First-principles data

At the r2SCAN level, ClCuHgSe (space group #55) shows a cell volume V of 384.5 Å³ and a number of formula units Z of 4.

At the r2SCAN level, FeNi15Cu4 (space group P4/mmm) shows a cell volume V of 214.6 Å³ and a number of atoms in the cell of 20.